Calculated properties

When monoclinic RbK₂ZrF₇ (Cm, no. 8) is calculated with r2SCAN, the c-axis electron effective mass is 0.80 mₑ, the conduction-band effective mass along b is 0.85 mₑ and the effective electron mass along a* is 0.94 mₑ. When rhombohedral ordered Ge₀.₃₇₅Si₀.₆₂₅ (R3m, no. 160) (+1.6% uniaxial strain along [0001]) is calculated with HSE06, the calculated bandgap energy is 0.9 eV. When a (100)-oriented surface of orthorhombic divanadium carbide (Pnma, no. 62) (V-terminated, with C beneath) is calculated with r2SCAN, the mean in-plane tensile surface stress is 2.0 N/m. When monoclinic manganic phosphate (C2/c, no. 15) is calculated with r2SCAN+U, the ρ is 3.76 g/cm³ and the energy above the convex hull of competing phases is -35 meV/atom. Measurements on MnPO4 (purpurite, Pnma) find a density of 3.4 g/cm³. When tetragonal La₂YCoSn (P4/mmm, no. 123) is calculated with r2SCAN, the density of electronic states at εF is 0.51 per eV per atom. We ran r2SCAN on the random-alloy phase of ZrₓRu₁₋ₓO₂ (x = 0.938) (P2₁/c, no. 14) and found that its volume per atom is 12 A^3/atom. We ran r2SCAN+rVV10 on orthorhombic Ba₂RhPtBi₄ (Amm2, no. 38) and found that its principal EFG component Vzz at the Rh site is 0.61 ×10²¹ V/m². We ran r2SCAN on orthorhombic LaPd₄Au (Cmmm, no. 65) and found that its ρλ along the worst axis is 20.7 ×10⁻¹⁶ Ω m². We ran r2SCAN on orthorhombic MgAlVO₄ (Imma, no. 74) (remark: the magnetic order is undecided) and found that its largest atom-resolved magnetic moment is 1.52 Bohr magnetons, its saturation magnetization is 0.00 T and its energy of the lowest non-ferromagnetic order relative to the ferromagnetic state is -1 meV per magnetic atom. We ran a dielectric-dependent hybrid+SOC on KNbO3/BaZr0.25Ge0.75O3 on KNbO3(001) (remark: this method failed a lab check: barrier for electrons) and found that its conduction-band edge of BaZr₀.₂₅Ge₀.₇₅O₃ above that of KNbO₃ is 1.022 eV. We ran r2SCAN on orthorhombic Sc₄BiS₂ (Cmcm, no. 63) and found that its rms vibrational amplitude of scandium along a single axis at T = 298 K is 0.095 Å, its rms vibrational amplitude of bismuth along a single axis at T = 298 K is 0.086 Å and its rms vibrational amplitude of sulfur along a single axis at T = 298 K is 0.079 Å. When monoclinic LaY₃O₈ (Cm, no. 8) is calculated with AM05, the conduction-band effective mass is 0.65 mₑ. We ran r2SCAN on orthorhombic barium gallate (Ama2, no. 40) (at 300 K) and found that its median mean free path of heat carriers is 2.3 nm, its median phonon group velocity (heat-carrying modes) is 2.0 km/s and its median lifetime of heat-carrying phonons is 1.4 ps. When neutral Cᵢ in tetragonal Cr₂Pd₉Sb (P4/mmm, no. 123) (24-atom cell) is calculated with r2SCAN, the electronic density of states near the Fermi level (within about 0.4 eV) is 0.734 states/eV per atom, the near-EF spin polarization is 50.32 %, the total spin moment per cell is 14.33 Bohr magnetons and the maximum spin magnetic moment on a single atom is 3.594 Bohr magnetons. When cubic Ni₅Se₈ (F4̄3m, no. 216) is calculated with r2SCAN+rVV10, the total magnetic moment per atom is 0.0 Bohr magnetons per atom. When P4/nmm PrOBr(001) on Fm-3m CrN(100) is calculated with r2SCAN+rVV10 with HSE06 band edges (remark: 4f levels left out), the valence-band edge of PrOBr above that of CrN is -3.31 eV and the conduction-band edge of PrOBr above that of CrN is 0.45 eV. When V_{O} in cubic Bi₁₂GeO₂₀ (I23, no. 197) (site 8c at 0.1 0.1 0.1, in the growth that favours it most) is calculated with r2SCAN with HSE06 band edges (remark: further charges may be stable), the E_form at the VBM (q = +2) is -3.29 eV, the E_form at the VBM (q = +1) is -0.33 eV and the E_form at the VBM (q = 0) is 1.40 eV. We ran r2SCAN with HSE06 band edges on As_{P} in 2-manganese tetraphosphide (P1̄, no. 2) (site 2i at 0.3 0.65 0.42, in the growth that favours it most) and found that its formation energy for EF in the middle of the band gap is 0.28 eV. We ran r2SCAN+rVV10 on triclinic C₁₁H₁₁NO₅Zn (P1̄, no. 2) and found that its volume per atom is 10 A^3/atom. When orthorhombic MgMn₂Hg₂Te₅ (Imm2, no. 44) is calculated with r2SCAN+rVV10 (remark: not the ground state; doubtful: it includes the strain energy of another functional's geometry), the ΔEf is -0.5 eV atom⁻¹. We ran r2SCAN on Sc5HfP6 (C2/m) and found that its Sc 3d contribution to N(EF) in states per eV per Sc atom is 0.23, its Hf 5d contribution to N(EF) in states per eV per Hf atom is 0.31 and its P 3p contribution to N(EF) in states per eV per P atom is 0.065. We ran r2SCAN+SOC on Ca2Cr(PO4)2·2H2O (P-1) and found that its MAE per unit volume is 0.32 MJ/m³, its magnetic anisotropy energy (MAE) is 0.39 meV per magnetic atom, its μ₀H_K is 3.4 T, its hardness parameter κ is 2.64, its BH_max limit is 12 kJ/m³ and its magnetic polarization J (spin only) is 0.24 T. When monoclinic ordered Nb₂WSi₁.₅Ge₀.₅ (Cm, no. 8) is calculated with r2SCAN+SOC (remark: doubtful: it includes the strain energy of another functional's geometry), the relative energy E_rel (reference: Amm2 ordering) is 1.247 meV/atom. When tetragonal Li₃Sr₂HgSb₄ (P4̄m2, no. 115) is calculated with r2SCAN+rVV10, the imaginary dielectric function ε2 (interband only) at 0.5 eV is 9.9, the imaginary dielectric function ε2 (interband only) at 0.75 eV is 3.2, the imaginary dielectric function ε2 (interband only) at 1 eV is 3.6, the imaginary dielectric function ε2 (interband only) at 1.25 eV is 4.2, the imaginary dielectric function ε2 (interband only) at 1.5 eV is 4.5 and the imaginary dielectric function ε2 (interband only) at 2 eV is 7.0. We ran r2SCAN+rVV10 with HSE06 band edges on IrGe₄(0001) [P3₁21] on a molybdenum disulfide (0001) [P6₃/mmc] substrate (remark: this method failed a lab check: a barrier's change between two metals on one substrate) and found that its n-type Schottky barrier height is 0.423 eV and its p-type Schottky barrier height is 1.02 eV. When rhombohedral Mg₂Zn₅S₇ (R3m, no. 160) is calculated with r2SCAN, the directional harmonic mean hole mass ⟨1/mh*⟩⁻¹ is 0.563 mₑ. We ran r2SCAN on tetragonal Ti₂MoNi (P4/mmm, no. 123) and found that its volume per atom is 15 A^3/atom. We ran HISS on AgGaCl3Br (P1) (+2% uniaxial strain along [100]) (remark: without LO-TO splitting) and found that its maximum zone-center phonon frequency (no LO-TO splitting) is 374 cm-1. When monoclinic Li₃Gd(BO₃)₂ (P2₁/c, no. 14) is calculated with r2SCAN, the avg. Bader charge (Li) is 0.90 e, the avg. Bader charge (Gd) is 2.21 e, the avg. Bader charge (B) is 2.41 e and the avg. Bader charge (O) is -1.62 e. When monoclinic Tl₂PbHgBr₄ (C2/m, no. 12) is calculated with r2SCAN, the r2SCAN band gap without spin-orbit coupling is 2.07 eV. When Am2OCl8 (Immm) is calculated with r2SCAN+rVV10, the ratio of bulk to shear moduli (K/G) is 2.55, the P-wave velocity VP is 2.30 km/s, the vt is 1.17 km/s, the Debye-averaged speed of sound is 1.31 km/s, the Debye characteristic temperature is 125 K and the κL,min is 0.27 W/m·K. We ran r2SCAN on tetragonal HfNb₂Au (P4mm, no. 99) and found that its shear modulus of elasticity is 48.1 GPa, its tensile modulus is 131 GPa, its Poisson coefficient is 0.36, its ρ is 12.5 g/cm³, its bulk modulus under hydrostatic loading is 161 GPa and its universal anisotropy index A^U is 0.08.